Calculated properties

We ran MACE-MPA-0+D3(BJ) (machine-learned potential) on tetragonal ordered Ba0.5Sr0.5ZrO3 (space group P4/mmm, #123) and found that its unit cell volume is 148.5 Å³ and its number of atoms in the cell is 10.
When NiAsS (space group Pmn21) is calculated with r²SCAN+rVV10, the cell volume V is 93.05 Å³ and the number of atoms in the cell is 6.
We ran SevenNet-l3i5 (machine-learned potential) on Sr4SSe3 (space group R-3m) and found that its volume of the conventional unit cell (hexagonal axes, 24 atoms) is 729.8 Å³ and its volume per atom is 30.41 Å³.
We ran DFT-PBE on monoclinic Nb6C5 and found that its unit-cell volume is 269.3 Å³ and its number of formula units Z is 2.
We ran DFT (LDA) on tetragonal Sn2Pd2Y (space group I4/mmm, #139) and found that its volume of the unit cell (Z = 2) is 207.6 Å³ and its volume per atom is 20.76 Å³.
We ran EAM (force field) on tetragonal Cu3Ag4 (space group I4/mmm, #139) and found that its unit cell volume is 212.3 Å³, its number of atoms in the cell is 14 and its volume per atom is 15.17 Å³.
We ran DFT-r2SCAN on HfNi5 (space group F-43m) and found that its cell volume V is 289.9 Å³, its number of formula units Z is 4 and its volume per atom is 12.08 Å³.
When orthorhombic Al9WTi2 (space group Fmmm, #69) is calculated with BEEF-vdW, the cell volume is 743.9 Å³, the number of formula units Z is 4 and the volume per atom is 15.50 Å³.